Simulation summary

When TlGaPAs in R3m is calculated with PBEsol, the cell volume (hexagonal axes, 12 atoms) is 298.0 Å³. We ran PBEsol on ZrTiO4 in C2/m and found that its cell volume (24 atoms) is 317.7 Å³. We ran r2SCAN on ScVWO7 in P31c and found that its cell volume (Z = 2) is 391.0 Å³. When La2Hf2O7 in C2/m is calculated with PBEsol, the cell volume is 390.7 Å³ and the number of formula units Z is 2. When Nb3CrGaN in P213 is calculated with r2SCAN, the cell volume is 346.1 Å³ and the number of formula units Z is 4. When ZrMoN in P4/nmm is calculated with r2SCAN+rVV10, the cell volume (6 atoms) is 80.22 Å³. When Sn2TiS4TeSe in Cm is calculated with rVV10, the cell volume (Z = 2) is 454.1 Å³. When Ba2AgCuAl6 in R-3m is calculated with r2SCAN, the cell volume (hexagonal axes) is 708.6 Å³, the number of atoms in the cell is 30 and the volume per atom is 23.62 Å³. When MnFe2CrO6 in P1 is calculated with r2SCAN+U, the cell volume (10 atoms) is 100.4 Å³ and the volume per atom is 10.04 Å³. We ran r2SCAN on α-MoB2 in P6/mmm and found that its cell volume is 26.27 Å³ and its number of atoms in the cell is 3. When MgRhP in P-62m is calculated with r2SCAN, the cell volume (9 atoms) is 130.9 Å³. When Cr in Im-3m is calculated with PBE (remark: doubtful), the cell volume (2 atoms) is 23.12 Å³. We ran r2SCAN+rVV10 on Cs3KAu2Sb2 in Pm and found that its cell volume is 312.2 Å³, its number of formula units Z is 1 and its volume per atom is 39.02 Å³. We ran r2SCAN on Cs3LiIrO4 in C2/c and found that its cell volume (36 atoms) is 739.8 Å³. When n = 3 Ruddlesden–Popper Sr4Ti3O10 is calculated with HSE06, the cell volume is 425.7 Å³, the number of atoms in the cell is 34 and the volume per atom is 12.52 Å³. When ScTi3P2 in I4mm is calculated with HSE06, the cell volume is 185.3 Å³ and the number of formula units Z is 2.